Calculated properties

r2SCAN meta-GGA predicts that substitutional carbon on the oxygen site next to substitutional aluminum on the zirconium site (C$_\text{O}$–Al$_\text{Zr}$) in monoclinic O$_{2}$Zr (remark: the host may rearrange around C_O(+4)) has a pair binding energy ((Al$_\text{Zr}$-C$_\text{O}$)$^{3+}$ from Al$_\text{Zr}^{-}$ + C$_\text{O}^{4+}$, energy released on pairing) of 2.92 eV. HSE06 hybrid DFT predicts that BaNbO$_{6}$Sb in P$\bar{3}$1c has an ε$_{∞}$ of 3.51, a refractive index of 1.87, a Δn of 0.228, a reflectance in the transparent region below the gap of 0.092 and an α$_{e}$ of 15.5 Å³ per formula unit. r2SCAN meta-GGA predicts that Ag$_{2}$BeS$_{4}$Sn in I$\bar{4}$2m (remark: signs depend on the cell's orientation) has a SHG coefficient d$_{14}$ of -11.4 pm/V. HSE06 hybrid DFT gives V on Li's site in Li7NbO6 in R3 (site 9b at 0.01 0.39 0.46) (remark: further charges may be stable; The perfect crystal gains by a distortion that a defect or a carrier set off in another calculation, so it is probably unstable at 0 K, and these numbers are for the undistorted form) a charge-state transition level (4+/3+) referenced to the VBM of 1.47 eV, a charge-state transition level (4+/3+) under the CBM of 3.89 eV, a charge-state transition level (3+/2+) referenced to the VBM of 2.29 eV, a charge-state transition level (3+/2+) under the CBM of 3.07 eV, a charge-state transition level (2+/+) referenced to the VBM of 3.53 eV and a charge-state transition level (2+/+) under the CBM of 1.83 eV.